Simulation summary

Q: What does r²SCAN+rVV10 give for CrTa$_{2}$S$_{6}$ (#12)?
A: The total magnetic moment per atom is 0.00 μ_B/atom.

Task: estimate the r²SCAN+D3(BJ) result for HfVSn$_{2}$S$_{8}$ (#156) (opposite spins on successive (0001) layers).
Answer: total magnetic moment per atom 0.00 μ_B/atom

Q: What does r2SCAN give for ScFeGa$_{2}$ (#63)?
A: The total magnetic moment per atom is 0.55 μ_B/atom.

Q: What does r²SCAN+rVV10 give for chalcopyrite ZnSnAs$_{2}$?
A: The total magnetic moment per atom is 0.00 μ_B/atom.